Compound & Symmetry & System & Method & Remark & Electronic heat capacity coefficient γ [mJ/(mol K²)] \\
\hline
Sc$_5$TiW$_2$Zn$_4$ & I4mm, tetragonal & - & PBEsol+DMFT & - & 34.94 \\
IrCo(10$\bar{1}$0) & P$\bar{3}$m1, trigonal & 9.2-Å-thick slab & PBEsol+DMFT & - & 23.90 \\
CoBiTe & Pmn2$_1$, orthorhombic & - & PBEsol+DMFT & - & 4.023 \\
MgTiAu4 & Cmmm & (010) surface, 8.6 Å film & PBEsol+DMFT & - & 14.448 \\
MgRh$_4$CoGa$_2$ & P4/mmm, tetragonal & - & PBEsol+DMFT & - & 4.192 \\
Ni$_2$Co$_3$ & I4/mmm, tetragonal & lattice fixed to that of Rh$_2$Co$_3$ & PBEsol+DMFT & - & 136.70 \\
OsRhPtNi & Pmmm, orthorhombic & lattice fixed to that of FeRhPtNi & PBEsol+DMFT & - & 14.996 \\
Ta$_5$Nb$_2$ & I4/mmm, tetragonal & - & PBEsol+DMFT & - & 24.213 \\
Cr3N2 & R-3m & - & PBEsol+DMFT & - & 13.705 \\
YRuO3 & Pnma & - & PBEsol+DMFT & - & 48.180 \\
IrNiSi$_4$ & R$\bar{3}$m, rhombohedral & - & PBEsol+DMFT & - & 3.366 \\
B19 VPt & Pmma & +1.2% uniaxial strain along [100] & PBEsol+DMFT & - & 6.828 \\
Sc6Co3As2P & C2 & - & PBEsol+DMFT & - & 28.26 \\
Rh$_3$Sn(1 1 1) & Pm$\bar{3}$m, cubic & 6.8-Å-thick slab & PBEsol+DMFT & - & 10.136 \\
PtCo$_2$ & Cmcm, orthorhombic & - & PBEsol+DMFT & - & 61.35 \\
RhNi$_3$(0001) & P6$_3$/mmc, hexagonal & 4.1-Å-thick slab & PBEsol+DMFT & - & 82.28 \\
Pd$_8$Au$_2$Te & C2/m, monoclinic & - & PBEsol+DMFT & - & 11.07 \\
TaFe4Zn & F-43m & - & PBEsol+DMFT & - & 48.426 \\
Ti6AgIn & Pm-3 & - & PBEsol+DMFT & - & 28.224 \\
tetragonal chromium monoboride (CrB) & - & - & PBEsol+DMFT & - & 2.920 \\
Mn6CN2 & P-31m & at 5 GPa & PBEsol+DMFT & - & 118.17 \\
TiV2 & - & (110) film, about 9 Å thick & PBEsol+DMFT & - & 12.870 \\
Ni$_3$N$_2$ & R$\bar{3}$c, rhombohedral & - & PBEsol+DMFT & - & 20.065 \\
TaV2S3Se3 & Cm & on the lattice of TaMo2S3Se3 & PBEsol+DMFT & - & 36.747 \\
ScTiSnN & P$\bar{3}$m1, trigonal & - & PBEsol+DMFT & - & 4.280 \\
TiTa & Pmmn, orthorhombic & - & PBEsol+DMFT & - & 6.256 \\
NbSnO$_4$ & Cmmm, orthorhombic & - & PBEsol+DMFT & doubtful: the result may have an error that comes from the set-up or the analysis & 7.932 \\
TaMoN$_2$ & Pmma, orthorhombic & - & PBEsol+DMFT & - & 4.984 \\
TiAuAl & I4mm, tetragonal & - & PBEsol+DMFT & - & 4.473 \\
Co3PtN & Pm-3m & - & PBEsol+DMFT & - & 95.50 \\
V3ReS6Se2 & Imm2 & fixed Ta3ReS6Se2 cell & PBEsol+DMFT & - & 35.02 \\
Al$_2$WMo & P4mm, tetragonal & - & PBEsol+DMFT & - & 4.180 \\